Computed values

Rb2GeClBr3 in Immm, #71 by PET-MAD-S 1.6 (machine-learned potential) -> unit cell volume 491.1 Å³, number of formula units Z 2
PdHfO4 in P-3m1 by DFT (r2SCAN) -> unit-cell volume (Z = 2) 149.2 Å³
Y3HfO in Pm-3m, #221 by DFT (LDA) -> unit cell volume (5 atoms) 104.0 Å³
Mg3BN3 in P63/mmc, #194 by hybrid DFT (HSE06) -> cell volume V 173.2 Å³, number of formula units Z 2